Q: What does r²SCAN give for Zr₂Co₅AlB₂ (No. 127)?
A: The unit cell volume is 229.8 Å³ and the number of formula units Z is 2.